DFT results

an optimally tuned hybrid (PBE-based, with a spin-orbit correction) predicts that BaSrTa2O7 in Immm has a calculated excess of the least direct gap over the band gap, by the optimally tuned hybrid of 0.42 eV.
an optimally tuned hybrid (PBE-based, with a spin-orbit correction) gives sulvanite Cu₃NbTe₄ in P4̄3m a calculated excess of the least direct gap over the band gap, by the optimally tuned hybrid of 0.57 eV.
an optimally tuned hybrid (PBE-based, with a spin-orbit correction) gives La₃ScO₆ in R3̄ a calculated excess of the least direct gap over the band gap, by the optimally tuned hybrid of 0.00 eV.
an optimally tuned hybrid (PBE-based, with a spin-orbit correction) predicts that BiO(IO₃) in Pca2₁ has a calculated excess of the least direct gap over the band gap, by the optimally tuned hybrid of 0.24 eV.